Computed values

Crystal & Symmetry & Functional & Result \\
\hline
tetragonal BaAuAlSn2 intermetallic & I4mm, no. 107 & r2SCAN & E above hull 51 meV per atom; atomisation energy per atom 3.69 eV per atom; density of states at the Fermi level 0.35 per eV per atom; bare Sommerfeld coefficient 4.10 mJ/(mol K²); crystallographic density D_x 7.55 g/cm³; ΔH_f (incl. SOC) -0.580 eV per atom \\
trigonal calcium bismuth oxide Ca4Bi2O9 & P-3c1, no. 165 & r2SCAN & phonon entropy S_ph(50 K) 20 J/(mol K); phonon entropy S_ph(100 K) 75 J/(mol K); phonon entropy S_ph(200 K) 204 J/(mol K); phonon entropy S_ph(298 K) 315 J/(mol K); phonon entropy S_ph(600 K) 548 J/(mol K); phonon entropy S_ph(1000 K) 732 J/(mol K) \\
tetragonal Nb3Rh2Au intermetallic & P4/mmm, no. 123 & r2SCAN & E above hull 13 meV per atom; atomisation energy per atom 5.95 eV per atom; density of states at the Fermi level 0.85 per eV per atom; bare Sommerfeld coefficient 12.00 mJ/(mol K²); crystallographic density D_x 11.65 g/cm³; ΔH_f (incl. SOC) -0.365 eV per atom \\
monoclinic Nb9W intermetallic & P2_1/m, no. 11 & r2SCAN & E above hull 7 meV per atom; atomisation energy per atom 6.59 eV per atom; density of states at the Fermi level 1.26 per eV per atom; bare Sommerfeld coefficient 29.6 mJ/(mol K²); crystallographic density D_x 9.53 g/cm³; ΔH_f (incl. SOC) -0.001 eV per atom \\
trigonal titanium tungsten phosphide TiWP2 & P-3m1, no. 164 & r2SCAN & E above hull 69 meV per atom; atomisation energy per atom 5.67 eV per atom; density of states at the Fermi level 0.41 per eV per atom; bare Sommerfeld coefficient 3.92 mJ/(mol K²); crystallographic density D_x 8.28 g/cm³; ΔH_f (incl. SOC) -0.797 eV per atom \\
rhombohedral LuScSbAs & R3m, no. 160 & a learned potential, harmonic, at constant volume, without any electrons' part, on a structure that the potential relaxed and DFT didn't & harmonic heat capacity at 298 K by a learned potential 95.2 J/(mol K) \\
trigonal WMoSeS3 & P3m1, no. 156 & r2SCAN+rVV10 & phonon entropy S_ph(50 K) 9.6 J/(mol K); phonon entropy S_ph(100 K) 34.8 J/(mol K); phonon entropy S_ph(200 K) 93.0 J/(mol K); phonon entropy S_ph(298 K) 141.0 J/(mol K); phonon entropy S_ph(600 K) 237.0 J/(mol K); phonon entropy S_ph(1000 K) 312.0 J/(mol K) \\
tetragonal Cd4OF6 & P4_2/nmc, no. 137 & r2SCAN, harmonic & ratio of upper to lower edge energy of the lowest-energy phonon gap with the r2SCAN meta-GGA (taken as 1 if gapless) 1.09; E_ZPE (r2SCAN) 42.5 meV per atom; r2SCAN phonon entropy S_ph(298 K) 308 J/(mol K) \\